Computed values

compound & symmetry & theory & volume [Å³ per atom] \\
\hline
Cu3TiTa3O11 & C2, #5 & r2SCAN+U & 12 \\